Simulation summary

crystal & symmetry & theory & result \\
\hline
CdGeAs$_{2}$ & Aem2, #39 & DFT-PBE & unit-cell volume (Z = 8) 846.9 Å³ \\
YCCl & C2/m, #12 & r2SCAN+rVV10 & unit cell volume 236.2 Å³; number of atoms in the cell 12 \\
LaCoB$_{3}$O$_{7}$ & Cmme, #67 & r2SCAN+U & cell volume V 443.0 Å³; number of formula units Z 4 \\
ScTaN & P4/nmm, #129 & DFT-r2SCAN & cell volume 493.6 Å³; number of atoms in the cell 36 \\
LaNiZr2N4 & Cmcm & DFT-r2SCAN & unit cell volume 408.0 Å³; number of formula units Z 4 \\
columbite-type SnO$_{2}$ & - & PET-OMat-S (machine-learned potential) & cell volume V 148.5 Å³; number of formula units Z 4 \\
SrMgAu$_{2}$In$_{2}$ & P$\bar{3}$m1, #164 & OFR2 & volume of the unit cell (Z = 1) 141.9 Å³ \\
CoIn$_{8}$ & P$\bar{6}$2m, #189 & PET-OMat-S (machine-learned potential) & unit-cell volume (Z = 1) 221.0 Å³; volume per atom 24.56 Å³ \\
MnCoSn$_{4}$ & I422, #97 & DFT-r2SCAN & unit-cell volume 233.9 Å³; number of atoms in the cell 12 \\
TaCrN$_{2}$ & P$\bar{6}$m2, #187 & MACE-MPA-0 (machine-learned potential) & cell volume V 40.17 Å³; number of formula units Z 1; volume per atom 10.04 Å³ \\
B1 NaH & - & r2SCAN+rVV10 & unit cell volume 109.0 Å³; number of atoms in the cell 8 \\
Ca6N2Te3 & R-3c & r2SCAN+rVV10 & cell volume (hexagonal axes, Z = 6) 1622 Å³ \\
K4CdBi2 & R-3m & DFT-HSE06 & unit cell volume (hexagonal axes, 21 atoms) 1005 Å³; volume per atom 47.83 Å³ \\
Ag$_{15}$MoI$_{2}$F$_{12}$ & C2/m, #12 & DFT-r2SCAN & unit cell volume (Z = 2) 1010 Å³ \\
SrAuSnF$_{7}$ & Ima2, #46 & DFT-r2SCAN & unit cell volume 1811 Å³; number of formula units Z 12 \\
Au$_{2}$HgGeS$_{4}$ & I$\bar{4}$2m, #121 & vdW-DF & cell volume (Z = 2) 401.3 Å³; volume per atom 25.08 Å³ \\